* Cs8H3Br4Cl (space group R-3m): r2SCAN+rVV10 energy above the convex hull 45 meV per atom, E_coh per atom 2.67 eV atom⁻¹, density 3.62 g/cm3
* Sc2WO6 (space group P4_2/mnm): r²SCAN position of the strongest Raman peak 844 cm-1, percentage share of the strongest Raman line in the spectrum's area 28, scattering efficiency of the most intense Raman band 320 ×10⁻⁹ per cm per sr, Raman efficiency (total) 1200 ×10⁻⁹ per cm per sr, average electronic dielectric constant 5.07
* PbYbCuSe3 (space group Cmcm): r²SCAN total magnetic moment per atom 0.0 Bohr magnetons per atom
* HoWO4Br (space group P-1): r²SCAN shear modulus 25 GPa, modulus of elasticity in tension 67 GPa
* sinoite (Si2N2O), (Al_Si–O_N) defect complex: HSE (remark: the host may rearrange around Al_Si–O_N(-2)) metastable ε(−1/−2) − E_v 4.92 eV, metastable E_c − ε(−1/−2) 1.69 eV
* Cu2CdSnS4 (space group Pmn2_1): r²SCAN (remark: without LO-TO splitting) ω_max(Γ) 355 cm-1
* beta-NiC2O4, at 300 K: r2SCAN+U a-axis phonon thermal conductivity κ_ph 13 W/mK, LTC along the b-axis 5.2 W/mK, κ_L along c 7.0 W/mK
* chalcopyrite-type ZnSiP2: a model fitted to full electron-phonon transport (PBEsol, on bands fitted to HSE06's, with spin-orbit coupling) peak directionally averaged thermoelectric power factor for holes, predicted by a model fit to full matrix elements 20 μW/(cm K²)
* Rb2Mg5As4 (space group Cmcm), Sc_Mg defect, site 8f at 0 0.36 0.61: r2SCAN+rVV10 with HSE06 band edges (remark: further charges may be stable) no. of unpaired electrons for defect charge +1 0.00, no. of unpaired electrons for defect charge 0 1
* YCuSe2 (space group C2/m), Br_Se defect, site 4i at 0.38 0 0.71, in the growth that favours it most: r2SCAN with HSE06 band edges E_f(q = +1, E_F = E_VBM) 0.10 eV, E_f(q = 0, E_F = E_VBM) 2.01 eV
* CaTiO3(010) (Pnma) on a BaSrTi2O6(110) (I4mm) [perovskite (100)] substrate: r2SCAN+rVV10 with HSE06 band edges valence band offset of CaTiO3 with respect to BaSrTi2O6 -0.38 eV, conduction band offset of CaTiO3 with respect to BaSrTi2O6 0.24 eV
* Ga3Al5O12 (space group R3): HSE calculated smallest direct gap 6.48 eV, calculated band gap with SOC 6.38 eV, density 5.00 g/cm3, E_compound − E_competing phases 24 meV per atom
* Fe0.68Co0.19Y0.13 metallic glass: r²SCAN (remark: a learned potential made the glass) harmonic specific heat at 100 K 0.242 J/g·K, harmonic specific heat at 150 K 0.316 J/g·K, harmonic specific heat at 200 K 0.352 J/g·K, harmonic specific heat at 250 K 0.371 J/g·K, harmonic specific heat at 300 K 0.383 J/g·K, harmonic specific heat at 400 K 0.394 J/g·K
* HfTa3C4 (space group Cmmm): HISS average volume per atom 11 Å3/atom
* TaNb3Mn4 (space group P4/mmm): r²SCAN ε_1 at 633 nm 21, Im(ε) at 633 nm 44
* SrCuAlGe2 (space group I-4m2): r²SCAN absolute value of eQV_zz/h at the copper nucleus 7.98 MHz, highest Cu NQR frequency 3.99 MHz, V_zz at the Al nucleus -0.99 ×10²¹ V/m², η of the EFG at Al 0.00, absolute value of eQV_zz/h at the aluminum nucleus 3.50 MHz, highest Al NQR frequency 1.05 MHz
* Ag(PF6)2 (space group P-1): r2SCAN+rVV10 elastic modulus c44 10.8 GPa, elastic modulus c55 11.7 GPa, elastic modulus c66 9.3 GPa, elastic modulus c14 -0.8 GPa, elastic modulus c15 0.8 GPa, elastic modulus c16 1.7 GPa
* Cd2SnSiP4 (space group I-4), Si vacancy: r2SCAN with HSE06 band edges no-phonon line energy for electron trapping by the defect in charge state +1 1.49 eV, d_FC (electron capture, initial charge state +1) 0.17 eV, mean phonon energy ħω for electron capture at q = +1 32 meV, lower bound to the Huang-Rhys S factor for electron capture at a centre in charge state +1 5.3, classical barrier for nonradiative electron capture in the +1 charge state 2.53 eV, vertical emission energy for radiative electron capture by the +1 state 1.32 eV
* HfTa2N (space group P4/nmm): r²SCAN width of the energy range where the principal components of Re ε differ in sign 0.00 eV, average interband ε₂ between 800 and 2500 nm 43
* W2CoNiP4 (space group P-3m1): r²SCAN first-neighbor distance r(Co–P) 2.25 Å, first-neighbor distance r(Ni–P) 2.30 Å, first-neighbor distance r(W–P) 2.45 Å
* NbNiRh (space group Amm2): r²SCAN imaginary part of the interband dielectric function at 3 eV 27, imaginary part of the interband dielectric function at 5 eV 12
* Au3InGaSb (space group P2_1/m): r²SCAN total DOS at the Fermi energy calculated with SOC 0.37 per eV per atom
* Ti3SbS8 (space group R-3m): r2SCAN+rVV10 average volume per atom 21 Å3/atom
* Cs4ThSe4 (space group C2/m): r2SCAN+rVV10 mean Bader charge on cesium atoms 0.75 e, mean Bader charge on thorium atoms 2.26 e, mean Bader charge on selenium atoms -1.31 e